Simulation summary

Crystal, Space group, Theory, Elastic shear modulus [GPa], Young's modulus E [GPa], Poisson's ratio, Calculated density [g cm⁻³], Bulk modulus B [GPa], Universal anisotropy index (5G_V/G_R + K_V/K_R − 6)
Cr2NaO8Y, I-4m2, r²SCAN, 33.9, 90.0, 0.33, 3.61, 84.5, 3.3